Calculated properties

With r²SCAN, we obtain for magnesium palladium indium germanide (Mg3PdIn3Ge2) (#189) a quadrupole coupling size (Pd) of 77.9 MHz, a highest NQR line (Pd) of 23.4 MHz, a field gradient Vzz (In) of 4.72 ×10²¹ V/m², a field gradient's asymmetry (In) of 0.91, a quadrupole coupling size (In) of 88.1 MHz and a highest NQR line (In) of 13.6 MHz.
With r²SCAN, we obtain for intermetallic Mg2Au8Zn (#71) a quadrupole coupling size (Zn) of 15.7 MHz and a highest NQR line (Zn) of 4.70 MHz.
With r²SCAN+rVV10, we obtain for intermetallic CaLaNi2 (#160) a quadrupole coupling size (La) of 24.4 MHz and a highest NQR line (La) of 5.22 MHz.
Calculations on indium tantalum oxide (InTaO4) (#30) with r²SCAN yield a quadrupole coupling size (Ta) of 1904 MHz and a highest NQR line (Ta) of 386 MHz.
Calculations on BaMgSn (Pnma) with r²SCAN yield a quadrupole coupling size (Mg) of 1.77 MHz, a highest NQR line (Mg) of 0.529 MHz, a field gradient Vzz (Sn) of 6.41 ×10²¹ V/m² and a field gradient's asymmetry (Sn) of 0.90.
Calculations on La2Mg3Co2 (C2/m) with r²SCAN yield a quadrupole coupling size (Co) of 26.7 MHz and a highest NQR line (Co) of 5.51 MHz.
With r²SCAN+rVV10, we obtain for potassium praseodymium sulfide (KPrS2) (#166) a quadrupole coupling size (S) of 0.172 MHz and a highest NQR line (S) of 0.086 MHz.
Calculations on rubidium thorium uranium sulfide (Rb2ThUS6) (#14) with r²SCAN+rVV10 yield a quadrupole coupling size (Th) of 86.6 MHz, a highest NQR line (Th) of 24.0 MHz, a field gradient Vzz (U) of 1.09 ×10²¹ V/m² and a field gradient's asymmetry (U) of 0.73.
With r²SCAN+rVV10, we obtain for rubidium calcium bromide (Rb6CaBr8) (#148) a quadrupole coupling size (Ca) of 0.088 MHz and a highest NQR line (Ca) of 0.019 MHz.
With r²SCAN+U, we obtain for MnTaO4 (P-1) a quadrupole coupling size (Ta) of 1434 MHz and a highest NQR line (Ta) of 300 MHz.
Calculations on calcium palladium germanide (Ca2Pd6Ge) (#166) with r²SCAN yield a quadrupole coupling size (Pd) of 137 MHz, a highest NQR line (Pd) of 41.0 MHz, a field gradient Vzz (Ge) of -9.37 ×10²¹ V/m², a field gradient's asymmetry (Ge) of 0.00, a quadrupole coupling size (Ge) of 44.4 MHz and a highest NQR line (Ge) of 7.40 MHz.
With r²SCAN, we obtain for intermetallic MnCoPt3 (#63) a quadrupole coupling size (Co) of 39.7 MHz and a highest NQR line (Co) of 8.50 MHz.